Task: estimate the PBEsol+D3 result for Zn3STe2 [I-4m2].
Answer: elastic constant C13 64.82 GPa, elastic constant C33 92.17 GPa, elastic constant C44 31.99 GPa, Poisson's ratio (Hill average) 0.352, longitudinal speed of sound in a polycrystal 4.345 km/s and transverse speed of sound in a polycrystal 2.079 km/s